DFT results

Within DFT-r2SCAN, the (121) face of ReIr₄ (space group I4/m) is found to have a work function of 5.4 eV.